First-principles data

Cu<sub>23</sub>Mo<sub>58</sub>Zr<sub>19</sub> metallic glass by r2SCAN (remark: a learned potential made the glass) -> N(E<sub>F</sub>) 0.77 per eV per atom, unrenormalised electronic heat capacity coefficient 2.2 ×10⁻⁴ k_B/K per atom
Ta<sub>14</sub>W<sub>60</sub>Zr<sub>26</sub> metallic glass by r2SCAN (remark: a learned potential made the glass) -> N(E<sub>F</sub>) 0.80 per eV per atom, unrenormalised electronic heat capacity coefficient 2.3 ×10⁻⁴ k_B/K per atom